First-principles data

Q: What does DFT (PBEsol) give for monoclinic Ti3RhCo2Ir6 (P2/m)?
A: The volume of the unit cell is 160.9 Å³ and the number of formula units Z is 1.

Task: estimate the DFT (PBE) result for trigonal tellurium (P3121).
Answer: volume of the unit cell 103.4 Å³, number of atoms in the cell 3 and volume per atom 34.47 Å³

Q: What does hybrid DFT (HSE06) give for GdFeO3-type TbVO3?
A: The volume of the unit cell (20 atoms) is 225.4 Å³.

Task: estimate the DFT (r2SCAN) result for hexagonal Ni2BiTe (P-6m2).
Answer: volume of the unit cell (Z = 1) 74.84 Å³